Computed values

NiO6PuRa2 in Fm-3m, cubic | r²SCAN+U | magnetisation: 0.31 T
Fe3P6O20 in C2221 | r²SCAN+U | magnetisation: 0.17 T
Ce5Cl18Na3 in P-6, hexagonal | r²SCAN+U | magnetisation: 0.054 T
CaFe2Ni3 in P6/mmm, hexagonal | r²SCAN | magnetisation: 1.03 T | spin polarisation at Fermi level: -37 %